Calculated properties

1. RbPrCdSe3 in Cmcm, orthorhombic: PBEsol ρ_calc 5.227 g/cm³, mean NN distance 2.807 Å, lattice parameter a 4.319 Å, unit cell dimension b 15.13 Å, unit-cell edge length c 11.20 Å, average distance from the Rb site to its 13 nearest neighbors 3.841 Å
2. Ag2Sb2MnSe6 in C2/c: r2SCAN ρ_calc 6.226 g/cm³, mean NN distance 2.675 Å, lattice parameter a 13.36 Å, unit cell dimension b 11.79 Å, unit-cell edge length c 6.807 Å, cell angle beta (conventional cell) 100.7 °
3. non-crystalline W-Zr-N (29 at.% Zr and 8 at.% N, balance W): r2SCAN (remark: a learned potential made the glass) volumetric mass density 13.606 g/cm³, mean coordination number (MCN) 12.073, mean bond length 2.936 Å, energy of formation ΔE_f 0.104 eV per atom
4. MoGeSi in I4mm, tetragonal: r2SCAN ρ_calc 7.67 g/cm³, formation energy with respect to competing phases 58 meV per atom, E_coh per atom 4.98 eV per atom, density of states at the Fermi energy 0.07 per eV per atom
5. CdCN2 in P63/mmc: r²SCAN+D4 ρ_calc 4.85 g/cm³, formation energy with respect to competing phases 8 meV per atom
6. non-crystalline silicon aluminum yttrium boron oxide (Al/(Si+Al+Y+B) = 0.13, Y/(Si+Al+Y+B) = 0.13, B/(Si+Al+Y+B) = 0.09): r²SCAN+rVV10 (remark: a learned potential made the glass) volumetric mass density 2.698 g/cm³, Young's modulus 65.092 GPa, cation coordination number (mean) 4.194, mean bond length 1.760 Å, energy of formation ΔE_f -3.070 eV per atom
7. non-crystalline aluminum hafnium zirconium oxide (Al0.77Hf0.15Zr0.08O1.615): r²SCAN+rVV10 (remark: a learned potential made the glass) volumetric mass density 4.612 g/cm³, Young's modulus 163.980 GPa, cation coordination number (mean) 5.060, mean bond length 1.898 Å, energy of formation ΔE_f -3.347 eV per atom
8. Ti6Mo2Mn11 in P-6m2: r2SCAN ρ_calc 6.67 g/cm³, E_coh per atom 4.04 eV per atom, density of states at the Fermi energy 0.69 per eV per atom
9. Tl2CaO4 in Cmcm: r2SCAN ρ_calc 8.78 g/cm³, formation energy with respect to competing phases -1 meV per atom, E_coh per atom 4.01 eV per atom
10. Cr7Ge in P-4m2: PBEsol ρ_calc 7.82 g/cm³, formation energy with respect to competing phases 93 meV per atom, density of states at the Fermi energy 0.49 per eV per atom
11. a-Co-B-Ta (21 at.% B and 6 at.% Ta, balance Co): r2SCAN (remark: a learned potential made the glass) volumetric mass density 9.248 g/cm³, mean coordination number (MCN) 12.1, mean bond length 2.423 Å, energy of formation ΔE_f -0.00293 eV per atom
12. non-crystalline zirconium yttrium hafnium titanium oxide (Y/(Zr+Y+Hf+Ti) = 0.27, Hf/(Zr+Y+Hf+Ti) = 0.24, Ti/(Zr+Y+Hf+Ti) = 0.09): r²SCAN+rVV10 (remark: a learned potential made the glass) volumetric mass density 6.187 g/cm³, Young's modulus 122.032 GPa, cation coordination number (mean) 6.382, mean bond length 2.160 Å, energy of formation ΔE_f -3.709 eV per atom
13. CrNiAg2 in Pma2, orthorhombic: r2SCAN ρ_calc 9.24 g/cm³, formation energy with respect to competing phases 61 meV per atom, E_coh per atom 3.41 eV per atom, density of states at the Fermi energy 0.46 per eV per atom
14. Zn5N3 in P-3m1, trigonal: r2SCAN ρ_calc 5.80 g/cm³, formation energy with respect to competing phases 25 meV per atom, E_coh per atom 2.72 eV per atom, density of states at the Fermi energy 0.05 per eV per atom
15. NiRu2Os7Cu6Zn2H2 in P3m1, trigonal, without spin polarization: r2SCAN ρ_calc 14.46 g/cm³, E_coh per atom 5.21 eV per atom, density of states at the Fermi energy 0.45 per eV per atom
16. Cu3InO3 in R-3c, rhombohedral: r2SCAN ρ_calc 6.43 g/cm³, formation energy with respect to competing phases 194 meV per atom, E_coh per atom 4.03 eV per atom
17. Ti4CN3 in R-3m: r2SCAN ρ_calc 5.29 g/cm³, formation energy with respect to competing phases 11 meV per atom, E_coh per atom 6.80 eV per atom, density of states at the Fermi energy 0.35 per eV per atom
18. K4Fe2O5 in P21/c, monoclinic: r2SCAN ρ_calc 3.14 g/cm³, formation energy with respect to competing phases 68 meV per atom, E_coh per atom 4.09 eV per atom
19. InSbS4 in P-1, triclinic: PBEsol ρ_calc 4.497 g/cm³, mean NN distance 2.399 Å, lattice parameter a 7.707 Å, unit cell dimension b 8.938 Å, unit-cell edge length c 9.284 Å, d_avg (S site to first-shell neighbours) 2.562 Å
20. Hf2V3Fe in R-3m, rhombohedral: r2SCAN ρ_calc 9.99 g/cm³
21. IrPt3Ag4As in Amm2, orthorhombic: r²SCAN+rVV10 ρ_calc 14.61 g/cm³, E_coh per atom 4.63 eV per atom, density of states at the Fermi energy 0.397 per eV per atom
22. Zn2W3O8 in P63mc, hexagonal: r²SCAN+U ρ_calc 9.31 g/cm³, formation energy with respect to competing phases 47 meV per atom
23. β-TiCu4, without spin polarization: r2SCAN ρ_calc 8.13 g/cm³, E_coh per atom 4.14 eV per atom, density of states at the Fermi energy 0.461 per eV per atom
24. Ru2BeO in P3m1, trigonal: r2SCAN ρ_calc 9.08 g/cm³, formation energy with respect to competing phases 149 meV per atom, E_coh per atom 6.15 eV per atom, density of states at the Fermi energy 0.39 per eV per atom